1. Y$_2$LaSb (Cmcm): r2SCAN+rVV10 La-projected spin moment magnitude from a calculation with spin-orbit coupling 0.22 μB, Y-projected spin moment magnitude from a calculation with spin-orbit coupling 0.27 μB, total spin magnetization with SOC 1.87 μB per formula unit
2. InPd$_4$Ca$_2$Si$_3$ (P$\bar{4}$m2): r2SCAN ρλ along the worst axis 23.0 ×10⁻¹⁶ Ω m²
3. Mo$_8$VTa$_3$ (Immm): r2SCAN first-neighbor distance r(Mo–Mo) 2.68 Å, first-neighbor distance r(Ta–Mo) 2.74 Å, first-neighbor distance r(V–Mo) 2.74 Å
4. Pb$_4$KCs$_3$ (Cmcm): r2SCAN heat of formation -0.37 eV/atom
5. GaN(10$\bar{1}$0) [P6$_3$mc] deposited on GaS(0001) [P6$_3$/mmc]: r2SCAN+rVV10 with HSE06 band edges band offset VBM(film) − VBM(substrate) -0.291 eV, band offset CBM(film) − CBM(substrate) 0.631 eV
6. SnTb2S5 (Pbam): HSE06 thermopower S (undoped, a direction, 600 K) -53 μV K⁻¹, thermopower S (undoped, a direction, 900 K) -158 μV K⁻¹, undoped thermopower at 600 K with ∇T along b -688 μV K⁻¹, undoped thermopower at 900 K with ∇T along b -517 μV K⁻¹, undoped thermopower at 600 K with ∇T along c -670 μV K⁻¹, undoped thermopower at 900 K with ∇T along c -469 μV K⁻¹
7. PdCoBi$_2$O$_6$ (P2$_1$/c): r2SCAN+U first-neighbor distance r(Pd–O) 2.02 Å, first-neighbor distance r(Co–O) 2.07 Å, first-neighbor distance r(Bi–O) 2.29 Å
8. YAgTe2 (P-421m), Sr on Ag's site, in the growth that favours it most: r2SCAN+rVV10 with HSE06 band edges midgap formation energy 1.78 eV
9. CrF$_2$ (P2$_1$/c): r2SCAN+U EFG V$_{zz}$ (Cr) -3.27 ×10²¹ V/m², asymmetry parameter of the electric field gradient at Cr 0.04, abs(C$_Q$) for Cr 11.9 MHz, highest Cr NQR frequency 5.93 MHz, EFG V$_{zz}$ (F) 6.87 ×10²¹ V/m², asymmetry parameter of the electric field gradient at F 0.94
10. CoFe$_3$ (R$\bar{3}$m): r2SCAN heat of formation -0.10 eV/atom
11. Zn$_2$KGe$_2$ (I4/mmm): r2SCAN first-neighbor distance r(Ge–Ge) 2.54 Å, first-neighbor distance r(Zn–Ge) 2.60 Å, first-neighbor distance r(K–Ge) 3.34 Å
12. ScIrGe (P-62m): r2SCAN average Sc Bader charge 1.62 e, average Ir Bader charge -1.17 e, average Ge Bader charge -0.45 e